Computed values

[DFT (r2SCAN)] lead tantalum selenide (PbTa2Se4) in R3m, No. 160 (remark: the magnetic order is undecided): largest atom-resolved magnetic moment = 0.19 Bohr magnetons, μ_0M_s = 0.03 T, unsigned degree of spin polarisation at E_F = 24 %, lowest energy among non-FM spin configurations, referenced to FM = 2 meV per magnetic atom
[r2SCAN, of the electrons alone, at long wavelengths] RuAsP in P2/m, No. 10: birefringence = 0.617, refraction index = 4.296
[hybrid DFT (HSE06)] Nb2TiON4 in Cmcm, No. 63: computed direct band gap = 2.42 eV
[EAM (force field)] D022 TiAl3 in I4/mmm, +1.5% biaxial strain in the (001) plane (remark: doubtful: it relaxed to a cell whose proportions differ from the given one's by over 8%): lowest zone-centre optic mode frequency (negative when imaginary) = 227.6 cm⁻¹